Computed values

With r2SCAN+rVV10, we obtain for V4NiZn [P4/mmm] an electronic DOS in a window of about ±0.4 eV centered on the Fermi energy of 0.857 states/eV per atom.